DFT results

## film of KCl(110) [Fm-3m] on KDyS2(10-14) [R-3m]
r2SCAN+rVV10 results
work of separation W_sep: 0.353 J/m²
shortest interatomic distance across the interface: 2.90 angstrom
interface dipole potential step ΔV: -0.391 eV

## BaMg4Si3 (No. 123)
r2SCAN results
remark: without LO-TO splitting
highest phonon wavenumber at q = 0 (without LO–TO splitting): 390 cm⁻¹

## BaScSiF (No. 129), -0.75% biaxial strain parallel to (100)
HISS results
min. optical phonon freq. at Γ (imag. as negative): 63.89 cm⁻¹

## Li3Y2PuS6 (No. 12)
r2SCAN results
mean Bader charge on lithium atoms: 0.91 e
mean Bader charge on yttrium atoms: 2.02 e
mean Bader charge on plutonium atoms: 1.81 e
mean Bader charge on sulfur atoms: -1.43 e

## Co8Au (I4/mmm)
r2SCAN + spin-orbit coupling results
orbital contribution to the Au magnetic moment with spins oriented along the c axis: 0.039 Bohr magnetons
orbital moment per Au atom (M ∥ a): 0.040 Bohr magnetons

## Cs2CdCrS4 (No. 70)
r2SCAN+rVV10 results
m_h* (∥ b): 6.1 m0
m_h* along a: 24 m0
hole effective mass along the c axis: 43 m0

## Hf5O2N5 (No. 12), Si_i
r2SCAN results
single-atom silicon binding energy in the host: -4.68 eV
effective volume of one added silicon atom: 12.6 Å³
change in total magnetic moment of the cell on adding one Si atom: 0.00 Bohr magnetons

## NaAlAsH (No. 186), +2% strain along [11-20], no Poisson relaxation
evGW@r2SCAN results
computed band gap: 3.31 eV

## Zn5Te4S (Imm2), Te vacancy, site 4d at 0 0.3 0.29
r2SCAN+rVV10 with HSE06 band edges results
ε(+2/0) − E_v: 0.52 eV
E_c − ε(+2/0): 1.45 eV
ε(0/-2) − E_v: 1.45 eV
E_c − ε(0/-2): 0.52 eV

## RbCu2TaS4 (Ama2)
r2SCAN results
lattice thermal conductivity along the most conductive direction at room temperature (BTE, r2SCAN): 1.30 W/m·K
directionally averaged lattice thermal conductivity κ_l at room temperature for a monoisotopic composition (Peierls–Boltzmann equation, r2SCAN): 0.73 W/m·K
proportion of heat-carrying phonon scattering due to four-phonon interactions in an r2SCAN BTE calculation at room temperature: 27.2 %
phonon mean free path at 50% cumulative lattice thermal conductivity at room temperature (BTE, r2SCAN): 14.5 nm
lattice thermal conductivity along the a axis at room temperature from the Boltzmann transport equation with r2SCAN: 0.60 W/m·K
b-axis lattice thermal conductivity at room temperature from the Boltzmann transport equation with r2SCAN: 0.27 W/m·K

## KPuGeS3 (No. 11)
r2SCAN+rVV10 results
magnetic polarization J: 0.36 T

## NaCeP2Se6 (No. 14)
HSE06 results
computed E_g (direct): 2.91 eV

## YScSe3 (No. 12)
r2SCAN+rVV10 results
band gap pressure coefficient: -71.2 meV/GPa
computed V(dE_g/dV): 3.61 eV
computed dE_g^dir/d ln V: 1.18 eV
bulk modulus (K): 50.7 GPa

## Cs2RbAsF6 (Fm-3m)
r2SCAN results
remark: without LO-TO splitting
highest phonon wavenumber at q = 0 (without LO–TO splitting): 480 cm⁻¹

## C20H20N4 (No. 2)
r2SCAN+rVV10 results
electron effective mass: 3.80 m0

## NiPt4Al (Cmmm)
r2SCAN results
remark: metallic, and in good metals electrons carry most of the heat
K/μ: 2.68
compressional wave velocity: 4.59 km/s
speed of sound (transverse waves): 2.29 km/s
average sound velocity: 2.57 km/s
Debye temperature θ_D: 317 K
theoretical minimum κ_L: 0.87 W/m·K